| Formula | Space group | Method | Result |
|---|---|---|---|
| HgSeO2F | P-1 | r2SCAN+rVV10 | density 6.35 g/cc; signed distance to the hull of all other phases (positive above) 37 meV atom⁻¹; cohesion energy 2.97 eV atom⁻¹ |
| KSrSb | Pnma, #62 | r2SCAN meta-GGA | orientation-averaged dn/dp 3.27 10⁻³ per GPa; maximum stress-optic coefficient 33.21 per TPa; maximum M2 (longitudinal acoustic mode) 16.41 10⁻¹⁵ s³/kg; max. Brillouin FOM (n⁷p²/ρv) 101.3 10⁻⁹ m² s/kg |
| TaNbCo | Fmmm, #69 | r2SCAN meta-GGA | density 12.00 g/cc; signed distance to the hull of all other phases (positive above) 0 meV atom⁻¹; cohesion energy 6.51 eV atom⁻¹; N(EF) 0.79 per eV per atom |
| LiAuGe | P6₃/mmc, #194 | r2SCAN meta-GGA | ΔEf -0.4 eV atom⁻¹ |
| PbBO₂F | P2₁, #4 | r2SCAN meta-GGA | maximum electromechanical coupling coefficient k_t² 3.5 %; e33,max 1.41 C/m²; largest thin-film transverse piezoelectric coefficient e31,f 0.56 C/m²; (e31,f²/ε)_max 2.4 GPa |
| Rb₂PdCr₉S₁₆ | P1, #1 | r2SCAN meta-GGA | maximum local magnetic moment 2.76 Bohr magnetons; magnetisation μ0M 0.31 T; magnetic energy difference ΔE = E_other − EFM (lowest-energy other order) -6 meV per magnetic atom |
| BaNbVO₆ | Pc, #7 | r2SCAN meta-GGA | net magnetic moment μ 0.0 μ_B/atom |
| LiBaBi | P63/mmc | HSE06 hybrid DFT | net magnetic moment μ 0.0 μ_B/atom |